Formula  Space group  System  Method  Binding energy of the first direct exciton [eV]  Lowest bright exciton energy [eV]
C4H4O2  P2_1, no. 4  at 1.5 GPa  HSE06+BSE  2.467  3.823